Compound	Space group	lab value	Functional	Result
TaNiSi	Pnma	-	r2SCAN	crystal density 11.19 g/cm^3; energy of cohesion 6.47 eV/atom; density of states at the Fermi level 0.53 per eV per atom
Mo3O5	C2/c	-	r2SCAN+U	crystal density 6.25 g/cm^3; energy relative to competing phases 62 meV/atom
GeSi2O6	I-42m	-	r2SCAN	crystal density 2.18 g/cm^3; energy of cohesion 5.93 eV/atom
Ti2AsSe	P-6m2	-	PBEsol	crystal density 6.21 g/cm^3; density of states at the Fermi level 0.77 per eV per atom
Mg2CoH6	Fm-3m	-	r2SCAN	crystal density 2.95 g/cm^3; energy of cohesion 2.70 eV/atom; density of states at the Fermi level 0.12 per eV per atom
NbMoO5(ClO2)	P1	-	r2SCAN+rVV10	crystal density 3.86 g/cm^3; energy of cohesion 5.15 eV/atom
CsRbS	Pnma	-	r2SCAN+rVV10	crystal density 3.82 g/cm^3; energy relative to competing phases -22 meV/atom; energy of cohesion 2.84 eV/atom
YCdIn2	P4/mmm	-	PBE	crystal density 7.30 g/cm^3; energy relative to competing phases -31 meV/atom; energy of cohesion 2.81 eV/atom; density of states at the Fermi level 0.35 per eV per atom
rock-salt TaN	-	density 15.6 g/cm³ (δ, fcc); TaN (hexagonal, P-62m): cohesive energy 7.8 eV per atom (atomization enthalpy at 298 K, thermochemical cycle)	r2SCAN	crystal density 15.24 g/cm^3; energy relative to competing phases 397 meV/atom; energy of cohesion 7.33 eV/atom; density of states at the Fermi level 0.37 per eV per atom
ScYN2	P4/nmm	-	r2SCAN	crystal density 5.102 g/cm^3; mean distance to the closest neighbouring atom 2.256 Å; lattice constant a 3.349 Å; unit-cell parameter c 9.393 Å; mean Y-site bond distance (CN = 6) 2.396 Å
Ba2PbO3	P2	-	r2SCAN+rVV10	crystal density 7.29 g/cm^3; energy relative to competing phases 22 meV/atom; energy of cohesion 5.03 eV/atom
Rb7Al3O8	I-4m2	-	r2SCAN	crystal density 3.51 g/cm^3; energy relative to competing phases 311 meV/atom; energy of cohesion 4.10 eV/atom
Y3Al2Si4	P-6m2	-	r2SCAN	crystal density 4.03 g/cm^3; energy relative to competing phases 46 meV/atom; energy of cohesion 4.86 eV/atom; density of states at the Fermi level 0.44 per eV per atom
SrMnO3	Pnma	-	r2SCAN	crystal density 5.06 g/cm^3; energy relative to competing phases 29 meV/atom; energy of cohesion 5.31 eV/atom
Li2Ga2Al	R-3m	-	r2SCAN	crystal density 3.75 g/cm^3; energy of cohesion 2.69 eV/atom; density of states at the Fermi level 0.27 per eV per atom
Li2CuSb	P6_3/mmc	-	PBEsol	crystal density 4.685 g/cm^3; mean distance to the closest neighbouring atom 2.631 Å; lattice constant a 4.404 Å; unit-cell parameter c 8.407 Å; mean Sb-site bond distance (CN = 11) 2.783 Å
Pb3(AsO4)2	R-3m	Pb3(AsO4)2 (phase not stated): density 7.8 g/cm³ (given as specific gravity)	r2SCAN+rVV10	crystal density 8.07 g/cm^3; energy relative to competing phases 14 meV/atom; energy of cohesion 4.42 eV/atom
A15 Ta3Sb	-	-	r2SCAN	crystal density 15.08 g/cm^3; energy relative to competing phases -7 meV/atom; energy of cohesion 6.77 eV/atom; density of states at the Fermi level 0.30 per eV per atom
BaBi2Sb	P4/mmm	-	r2SCAN+rVV10	crystal density 8.68 g/cm^3; energy relative to competing phases 101 meV/atom; energy of cohesion 3.08 eV/atom; density of states at the Fermi level 0.50 per eV per atom
Ti5In3Ga	P6_3/mcm	-	PBE	crystal density 6.47 g/cm^3; energy relative to competing phases 42 meV/atom; energy of cohesion 4.19 eV/atom; density of states at the Fermi level 1.04 per eV per atom
CsNi4S4	Cmmm	-	PBE	crystal density 3.92 g/cm^3; energy relative to competing phases 47 meV/atom; energy of cohesion 4.08 eV/atom; density of states at the Fermi level 1.20 per eV per atom
CsRb3S2	P-4m2	-	r2SCAN	crystal density 3.08 g/cm^3; energy relative to competing phases 13 meV/atom; energy of cohesion 2.68 eV/atom
Be(SeCN)2	Fdd2	-	r2SCAN+rVV10	crystal density 2.27 g/cm^3; energy relative to competing phases 366 meV/atom; energy of cohesion 4.90 eV/atom
CoTe2I4	P2/c	-	r2SCAN+U+rVV10	crystal density 5.36 g/cm^3; energy relative to competing phases 69 meV/atom
LiAl2RuO6	R3	-	r2SCAN	crystal density 4.67 g/cm^3; energy of cohesion 5.54 eV/atom
CsB3S5	P-42_1m	-	PBE	crystal density 2.55 g/cm^3; energy relative to competing phases 8 meV/atom; energy of cohesion 4.50 eV/atom
MgRu	Pm-3m	-	PBE	crystal density 6.78 g/cm^3; energy relative to competing phases 377 meV/atom; energy of cohesion 3.85 eV/atom; density of states at the Fermi level 1.47 per eV per atom
RbYbI3	Pnma	-	PBE	crystal density 4.84 g/cm^3; energy relative to competing phases 2 meV/atom; energy of cohesion 2.80 eV/atom
TeS7Cl2	Cm	-	r2SCAN+D4	crystal density 2.31 g/cm^3; energy relative to competing phases 34 meV/atom
ordered Cs1.5Rb0.5Te	Pmc2_1	-	r2SCAN	crystal density 3.98 g/cm^3; energy relative to competing phases 3 meV/atom; energy of cohesion 2.46 eV/atom
Rb2TcOF4	P4/mmm	-	r2SCAN	crystal density 3.97 g/cm^3; energy relative to competing phases -13 meV/atom; energy of cohesion 4.42 eV/atom
TiMo	Imma	-	r2SCAN	crystal density 7.48 g/cm^3; energy relative to competing phases 6 meV/atom; energy of cohesion 5.27 eV/atom; density of states at the Fermi level 1.11 per eV per atom